Calculated properties

| crystal | space group | method | result |
|---|---|---|---|
| Ag2GeS3 | Cmc21 | LDA | unit cell volume (24 atoms) 499.9 Å³ |
| Fe$_2$YB$_2$ | I4/mmm, No. 139 | MACE-MPA-0 (machine-learned potential) | cell volume V (10 atoms) 124.2 Å³; volume per atom 12.42 Å³ |